First-principles data

formula & symmetry & system & functional & remark & electron band mass [m0] \\
\hline
Ca2BiNbO6 & C2/m & - & GLLB-SC & - & 0.62 \\
ZrGe5N8 & R-3m, #166 & - & DFT-PBEsol & - & 0.18 \\
CsZnRhF6 & Imma & - & DFT-r2SCAN & - & 2.70 \\
CaMg2P2 & P-3m1 & - & DFT-r2SCAN & - & 0.41 \\
W3MoO12 & I4mm, #107 & -2% biaxial strain in the (110) plane & DFT-PBEsol & doubtful & 0.22 \\
LaY2ScS6 & R3 & - & r2SCAN+rVV10 & - & 1.70 \\
CdBe2S2Se & C222 & - & DFT-PBEsol & - & 0.28 \\
Cu4Lu4Se7S & Imm2, #44 & - & DFT-r2SCAN & - & 0.27 \\
Li2FeAlO4 & Pmn2_1, #31 & - & rSCAN & doubtful & 7.60 \\
Na3ClF2 & P-3m1, #164 & - & r2SCAN+rVV10 & - & 0.53 \\
C9H12Cl2CuN4 & P-1 & - & r2SCAN+rVV10 & - & 40.00 \\
CaMg6ZnO8 & P4/mmm, #123 & - & DFT-r2SCAN & - & 0.36 \\
CsRb3Ag2Sb2 & Pm, #6 & - & r2SCAN+rVV10 & - & 0.42 \\
BaSrZrSnO6 & F-43m, #216 & - & DFT-r2SCAN & - & 0.49 \\
SrGaScS4 & P4/nbm, #125 & - & DFT-r2SCAN & - & 0.34 \\
Ga3BP4 & R3m, #160 & - & optB88-vdW & - & 0.22 \\
Cs2VCl4 & I4/mmm, #139 & - & r2SCAN+U+rVV10 & - & 1.70 \\
TlInGa2Cl8 & P-3 & - & r2SCAN+rVV10 & - & 1.40 \\
RaTa6O16 & Amm2, #38 & - & DFT-r2SCAN & - & 0.70 \\
In2Ga7BN10 & P1, #1 & - & DFT-PBEsol & doubtful: it relaxed to a cell whose proportions differ from the given one's by over 8% & 0.15 \\
Eu2Sn2O7 & Fd-3m, #227 & - & DFT-r2SCAN & - & 6.00 \\
CsLaTeCl2 & Cmcm & - & r2SCAN+rVV10 & - & 0.44 \\
Li2AgPuBr8 & P-1, #2 & - & r2SCAN+rVV10 & - & 1.30 \\
C6H14Cl2MnN2O4 & P2_1, #4 & - & r2SCAN+rVV10 & - & 19.00 \\